| crystal | symmetry | functional | result |
|---|---|---|---|
| AuNi2Sn | Fm-3m, no. 225 | SevenNet-l3i5 (machine-learned potential) | conventional cell volume 237.8 Å³; number of atoms in the cell 16; volume per atom 14.86 Å³ |
| LuTaO4 | I4_1/a, no. 88 | MACE-MPA-0 (machine-learned potential) | conventional cell volume (Z = 4) 289.7 Å³; volume per atom 12.07 Å³ |
| URu3B2 | P6/mmm, no. 191 | r2SCAN | conventional cell volume 77.34 Å³; number of formula units Z 1; volume per atom 12.89 Å³ |
| Ca4PtAu | C2/c, no. 15 | PBEsol | conventional cell volume (24 atoms) 673.7 Å³; volume per atom 28.07 Å³ |